First-principles data

Calculations on SrLaAsTe in R3m with r²SCAN+rVV10 yield a m*_DOS (electrons) of 1.0 mₑ, a 300 K effective density of conduction-band states N_C of 2.6e+19 per cm³, an energy separation to the next conduction band of 1.61 eV, an effective mass of a hole (m*_h) of 0.65 mₑ, a density-of-states mass m_d* for holes of 0.97 mₑ and an effective density of states in the valence band at 300 K of 2.4e+19 per cm³.
With r2SCAN meta-GGA, we obtain for Ta5Nb6Mo in Cmmm an imaginary part of the dielectric constant due to interband transitions at 0.5 eV of 72, an imaginary part of the dielectric constant due to interband transitions at 0.75 eV of 24, an imaginary part of the dielectric constant due to interband transitions at 1 eV of 13, an imaginary part of the dielectric constant due to interband transitions at 1.25 eV of 11, an imaginary part of the dielectric constant due to interband transitions at 1.5 eV of 12 and an imaginary part of the dielectric constant due to interband transitions at 2 eV of 16.
With r²SCAN+U+rVV10 shifted to the HSE06 gap, we obtain for Cr3TeBr7 in P3m1 a calculated absorption threshold measured from the band-gap energy of 0.11 eV, a photon energy at which the direct absorption coefficient reaches 10 μm⁻¹ of 2.69 eV, a direct contribution to the absorption coefficient at 589 nm of 0.00 per μm and a theoretical maximum power conversion efficiency of a 0.5 μm thick solar cell from direct absorption of 13.4 %.
Calculations on Pd5AgAu12 in C2/m with r2SCAN meta-GGA yield a cell volume per atom of 17 Å3/atom.
Calculations on Cs2SeOF4 in Cmcm with r2SCAN meta-GGA yield a nearest-neighbour bond length d(Se–O) of 1.61 Å, a nearest-neighbour bond length d(Se–F) of 1.99 Å and a nearest-neighbour bond length d(Cs–F) of 2.97 Å.
Calculations on HfTi5Sn3 in P63/mcm with r2SCAN meta-GGA yield a calculated bandgap energy of 0.0 eV.
With r2SCAN meta-GGA, we obtain for cubic Laves phase yttrium dialuminide a modulus of elasticity in shear of 68 GPa and an E-modulus of 162 GPa.
With r²SCAN+rVV10, we obtain for RbBaAlTe3 in Cmcm a band center ε_5s − E_VBM of occupied Te states of -10.17 eV, a number of 5p electrons per tellurium atom in filled states of 4.9 and a band center ε_5p − E_VBM of occupied Te states of -1.56 eV.
Calculations on Hf2ZrIn in P4/mmm with r2SCAN meta-GGA yield a Fermi-level DOS including spin-orbit effects of 0.80 per eV per atom.
Calculations on Ag5Au12Ga2 in C2/m with r2SCAN meta-GGA yield a zz component of the Ga electric-field-gradient tensor in its principal axis system of -4.04 ×10²¹ V/m², an EFG asymmetry (Ga) of 0.50, an absolute value of eQV_zz/h at the gallium nucleus of 16.7 MHz and a frequency of the uppermost Ga NQR line of 8.70 MHz.
Calculations on the SrxPb1−xHfO3 (x = 0.5)–CaxPb1−xZrO3 (x = 0.5) heterointerface, strained to KTaO3 (001) with a dielectric-dependent hybrid + spin-orbit coupling yield a VBO (Sr0.5Pb0.5HfO3 − Ca0.5Pb0.5ZrO3) of -0.371 eV, a calculated bandgap of Sr0.5Pb0.5HfO3 of 3.877 eV and a calculated bandgap of Ca0.5Pb0.5ZrO3 of 4.301 eV.
Calculations on BiScTaO6 in P4_2nm with r2SCAN meta-GGA yield a number of 6s electrons per bismuth atom in filled states of 1.5, an occupied Bi 6s band centre relative to E_F of -8.58 eV, a number of 6p electrons per bismuth atom in filled states of 1.1, an occupied Bi 6p band centre relative to E_F of -5.00 eV, a number of 3d electrons per scandium atom in filled states of 1.1 and an occupied Sc 3d band centre relative to E_F of -3.75 eV.
Calculations on Ag7Ga2 in P-31m with r2SCAN meta-GGA yield an electronic DOS at the Fermi energy of 0.29 per eV per atom.
With r²SCAN+U, we obtain for K2Co(SeO3)2 in C2/m an absolute value of eQV_zz/h at the cobalt nucleus of 89.6 MHz, a frequency of the uppermost Co NQR line of 18.3 MHz, a zz component of the Se electric-field-gradient tensor in its principal axis system of -34.5 ×10²¹ V/m² and an EFG asymmetry (Se) of 0.01.
With PET-MAD-S 1.6 (machine-learned potential), we obtain for Mg2LaAgF8 in I4/mmm (remark: doubtful: the cell is unstable against strain in DFT) a c11 of 164.7 GPa, a c12 of 21.73 GPa, a c13 of 60.26 GPa, a c33 of 243.2 GPa and a c44 of -79.61 GPa.
Calculations on a film of Ta2C (01-11) on CdZnTe2 (100) [zincblende (110)] with r²SCAN+rVV10 with HSE06 band edges (remark: this method failed a lab check: a barrier's change between two metals on one substrate) yield a Schottky barrier Φ_n of 0.25 eV and a Schottky barrier Φ_p of 1.28 eV.
Calculations on C14H14N8S4 in P21/c with HSE06 hybrid DFT yield a calculated bandgap energy of 3.0 eV.
With r2SCAN meta-GGA, we obtain for HfTi4Nb2 in R-3m a number of 5d electrons per hafnium atom in filled states of 3.2, an occupied Hf 5d band centre relative to E_F of -1.35 eV, a number of 3d electrons per titanium atom in filled states of 2.8, an occupied Ti 3d band centre relative to E_F of -1.12 eV, a number of 4d electrons per niobium atom in filled states of 4.5 and an occupied Nb 4d band centre relative to E_F of -1.52 eV.
Calculations on hole carriers in Cs2PSe5 in P-1 with HSE06 + spin-orbit coupling yield a highest power factor normalised by the relaxation time at 300 K of 5.5 ×10¹⁰ W/(m K² s), a highest power factor normalised by the relaxation time at 600 K of 6.3 ×10¹⁰ W/(m K² s) and a highest power factor normalised by the relaxation time at 900 K of 6.8 ×10¹⁰ W/(m K² s).
With r2SCAN meta-GGA, we obtain for Pd3Pt3In in P6_3/m a local magnetic moment on Pd of 0.15 μB and a local magnetic moment on Pt of 0.14 μB.
Calculations on a neutral vacancy on the aluminum sublattice in Al2GeS in I-42d (Al-rich conditions) with r2SCAN meta-GGA yield an energy of formation with atoms fixed at their unrelaxed positions of 3.08 eV.
With r²SCAN shifted to the HSE06 gap, we obtain for Ag2HfTi2S6 in P-31m a calculated absorption threshold measured from the band-gap energy of 0.04 eV, a photon energy at which the direct absorption coefficient reaches 10 μm⁻¹ of 0.82 eV, a direct contribution to the absorption coefficient at 589 nm of 10 per μm and a theoretical maximum power conversion efficiency of a 0.5 μm thick solar cell from direct absorption of 23.6 %.
With HSE06 hybrid DFT, we obtain for Li4Mn3Fe3Sb2O16 in P1 a largest absolute integrated magnetization in any Fe atomic sphere of 4.01 μB, a largest absolute integrated magnetization in any Mn atomic sphere of 3.32 μB and a largest absolute integrated magnetization in any O atomic sphere of 0.22 μB.
With r2SCAN meta-GGA, we obtain for the (110) surface of RuAl6 in Cmcm (terminated by Al over 2 Al) a surface energy of 1.4 J/m^2.